When La5Sn2Sb (I4/mcm, no. 140) is calculated with r2SCAN, the volume of the unit cell is 1072 Å³ and the number of atoms in the cell is 32.
When K2P2S6 (Immm, no. 71) is calculated with r2SCAN, the volume of the unit cell (20 atoms) is 531.2 Å³.
When pyrochlore-type In2Si2O7 is calculated with PBEsol, the volume of the unit cell is 845.1 Å³ and the number of atoms in the cell is 88.
When AgAl4 (I4/mmm) is calculated with EAM (force field), the volume of the unit cell (Z = 2) is 166.4 Å³.
When PdPtS2 (R3m, no. 160) is calculated with optB88-vdW, the volume of the unit cell (hexagonal axes, Z = 3) is 217.0 Å³ and the volume per atom is 18.09 Å³.
We ran PBEsol on In2Ga2PSb3 (P3m1) and found that its volume of the unit cell is 233.5 Å³, its number of atoms in the cell is 8 and its volume per atom is 29.19 Å³.
We ran r2SCAN on YAgAl (P-6m2) and found that its volume of the unit cell is 129.8 Å³ and its number of formula units Z is 2.
When TiPd2O6 (P-31m, no. 162) is calculated with SevenNet-0 (machine-learned potential), the volume of the unit cell is 98.29 Å³, the number of formula units Z is 1 and the volume per atom is 10.92 Å³.
When ordered Ga0.5Al0.5N (Pmc21, no. 26) is calculated with r2SCAN, the volume of the unit cell is 87.12 Å³ and the number of atoms in the cell is 8.
When SrCa2Ti2O7 (Cmc21) is calculated with HSE06, the volume of the unit cell is 583.2 Å³ and the number of atoms in the cell is 48.
We ran PBEsol on KAuO (I4/mmm, no. 139) and found that its volume of the unit cell is 511.1 Å³ and its number of formula units Z is 8.
We ran vdW-DF3-opt1 on Nb5Te2 (I4/mmm, no. 139) and found that its volume of the unit cell (14 atoms) is 291.3 Å³.
We ran r2SCAN on Sr2Y2HfCO2N2 (I4/mmm) and found that its volume of the unit cell (20 atoms) is 302.8 Å³.
When NaBeF3 (P21/c, no. 14) is calculated with r2SCAN+rVV10, the volume of the unit cell is 208.4 Å³ and the number of formula units Z is 4.
When MgPo (P63mc, no. 186) is calculated with HSEsol, the volume of the unit cell is 288.6 Å³, the number of formula units Z is 4 and the volume per atom is 36.07 Å³.
We ran HISS+SOC on ordered In2GeTe0.5S0.5 (I-4, no. 82) and found that its volume of the unit cell (16 atoms) is 473.4 Å³.
When ordered In0.5Al0.5P0.75Sb0.25 (Cm, no. 8) is calculated with HSE06, the volume of the unit cell (16 atoms) is 397.2 Å³.
We ran LDA on BaSrTi2O6 (R3m) and found that its volume of the unit cell (hexagonal axes, 30 atoms) is 357.7 Å³.
We ran PBEsol on half-Heusler NbIrGe (F-43m) and found that its volume of the unit cell (12 atoms) is 211.2 Å³ and its volume per atom is 17.60 Å³.
We ran r2SCAN on Sc2Ti2Ge2N (I4/mmm, no. 139) and found that its volume of the unit cell is 230.2 Å³ and its number of formula units Z is 2.
We ran r2SCAN on MnO (Cmc21, no. 36) and found that its volume of the unit cell is 102.7 Å³ and its number of formula units Z is 4.
We ran SevenNet-0 (machine-learned potential) on VPt3 (Pmmn) and found that its volume of the unit cell is 120.2 Å³, its number of formula units Z is 2 and its volume per atom is 15.03 Å³.
We ran PET-OMAD-S (machine-learned potential) on Zr4Pt4SnGeSi2 (Pm) and found that its volume of the unit cell (12 atoms) is 233.2 Å³.
We ran r2SCAN on ScNi4Cd (F-43m) and found that its volume of the unit cell (24 atoms) is 316.0 Å³.